| formula | space group | functional | remark | result |
|---|---|---|---|---|
| Hf3TaC2N2 | No. 166 | PET-OMat-S (machine-learned potential) | - | conventional cell volume (hexagonal axes, Z = 3) 282.3 Å³ |
| bismuth osmium oxide BiOsO4 | No. 63 | DFT-r2SCAN | - | conventional cell volume 316.3 Å³; number of atoms in the cell 24; volume per atom 13.18 Å³ |
| europium iron tin germanide EuFe6Sn4Ge2 | No. 191 | PBE+U | - | conventional cell volume 216.4 Å³; number of atoms in the cell 13 |
| lanthanum gold oxide LaAuO2 | No. 166 | DFT-PBE | - | conventional cell volume (hexagonal axes) 238.3 Å³; number of atoms in the cell 12 |
| intermetallic ZrFeRhGa | No. 216 | DFT-HSE06 | - | conventional cell volume 232.4 Å³; number of formula units Z 4; volume per atom 14.52 Å³ |
| cesium neptunium chloride CsNpCl6 | No. 166 | r²SCAN+U | - | conventional cell volume (hexagonal axes) 805.4 Å³; number of atoms in the cell 24 |
| CdGaSbTe | No. 160 | MS-PBEl | - | conventional cell volume (hexagonal axes, Z = 3) 385.9 Å³ |
| TlHf2N3 | P21/m | DFT-r2SCAN | - | conventional cell volume (Z = 2) 189.8 Å³ |
| monoclinic wolframite scandium niobate | - | BLYP | - | conventional cell volume 146.9 Å³; number of atoms in the cell 12; volume per atom 12.24 Å³ |
| Sn4B2O11 | No. 13 | DFT-r2SCAN | - | conventional cell volume (Z = 2) 389.3 Å³; volume per atom 11.45 Å³ |
| Pb4SnS3Se2 | Imm2 | DFT-HSE06 | - | conventional cell volume 546.5 Å³; number of formula units Z 2; volume per atom 27.32 Å³ |
| orthorhombic calcium tin oxide | - | r²SCAN+rVV10 | - | conventional cell volume 245.4 Å³; number of atoms in the cell 20 |
| cesium lead mercury chloride Cs2PbHgCl6 | No. 14 | r²SCAN+rVV10 | - | conventional cell volume 640.6 Å³; number of formula units Z 2; volume per atom 32.03 Å³ |
| intermetallic Cs3CuSn4 | No. 59 | DFT-r2SCAN | - | conventional cell volume 687.7 Å³; number of formula units Z 2; volume per atom 42.98 Å³ |
| intermetallic LaYAuZn | No. 216 | PET-MAD-S 1.6 (machine-learned potential) | - | conventional cell volume 393.0 Å³; number of formula units Z 4 |
| titanium zinc nitride Ti3ZnN | No. 63 | DFT-r2SCAN | - | conventional cell volume (Z = 4) 270.2 Å³; volume per atom 13.51 Å³ |
| ZrPtIn | P-62m | DFT-r2SCAN | - | conventional cell volume 176.1 Å³; number of formula units Z 3 |
| intermetallic CoCuAl | No. 156 | EAM (force field) | doubtful: it relaxed to a cell whose proportions differ from the given one's by over 8% | conventional cell volume (3 atoms) 39.31 Å³ |
| copper cadmium titanium selenide Cu2CdTiSe4 | No. 25 | PET-MAD-S 1.6 (machine-learned potential) | - | conventional cell volume 186.7 Å³; number of atoms in the cell 8; volume per atom 23.34 Å³ |
| HfSn2S4Se2 | No. 12 | PET-MAD-S 1.6+D3(BJ) (machine-learned potential) | - | conventional cell volume (18 atoms) 430.7 Å³ |
| HfMo2Si2C5 | No. 156 | DFT-r2SCAN | - | conventional cell volume 123.4 Å³; number of atoms in the cell 10; volume per atom 12.34 Å³ |
| intermetallic Ti5Mo3 | No. 25 | DFT-HSE06 | - | conventional cell volume (Z = 1) 130.4 Å³ |
| lead zirconium titanium oxide Pb3Zr2TiO9 | No. 8 | CHGNet 0.3.0+D3(BJ) (machine-learned potential) | - | conventional cell volume 423.5 Å³; number of atoms in the cell 30; volume per atom 14.12 Å³ |
| TaWAs2Cl2 | No. 187 | r²SCAN+D3(BJ) | - | conventional cell volume (Z = 1) 113.7 Å³; volume per atom 18.95 Å³ |